Simulation summary

formula; symmetry; case; method; remark; result
(102)-oriented In₃Cu₃SiSe₈ surface; P4̄; Se termination above Cu and In₂Se₃; r2SCAN+rVV10; -; WF 5.11 eV
sodium barium bismuth arsenide (Na₃Ba₃Bi₂As); P6̄2m; -; r2SCAN+rVV10 shifted to the HSE06 gap; -; "n(0) 3.03; electronic dielectric constant 9.20; RI at 589 nm 3.80; long-wavelength birefringence 0.034; Δn at 589 nm 0.504; E_onset (direct absorption, α = 1/μm) 1.25 eV"
sodium thallium oxide (NaTlO₂); R3̄m; -; r2SCAN; -; "mean onsite force constant of the sodium atoms 51 N/m; mean onsite force constant of the thallium atoms 208 N/m; mean onsite force constant of the oxygen atoms 114 N/m"
RbHgF₃(110) with a Pt(110) overlayer, fit 2; -; -; r2SCAN+rVV10; -; "shortest distance across the interface 2.02 Å; potential step due to the interface dipole -0.390 eV"
(010)-oriented Cu₂SrSiSe₄ surface; I222; -; r2SCAN; -; surface energy γ 0.24 J m-2
chromium indium fluoride (CrInF₆); R3̄; -; PBEsol; -; E_form -2.56 eV atom⁻¹
Si₀.₁₃B₀.₂₂C₀.₄N₀.₂₅ glass (ρ = 3.021 g/cm³); -; -; r2SCAN with HSE06's shift; "a learned potential made the glass; this method failed a lab check: refractive index"; refractive index at a wavelength of 633 nm 2.936
Y-Ir-Ag compound Y₅IrAg₄; P4/mmm; -; r2SCAN; -; D(E_F) 0.67 per eV per atom